r2SCAN+rVV10 gives non-crystalline Al2O3-La2O3 (molar ratio 77:23) (remark: a learned potential made the glass) a vibrational entropy at 300 K of 1.97 k_B per atom and a phonon zero-point energy of 81.9 meV per atom.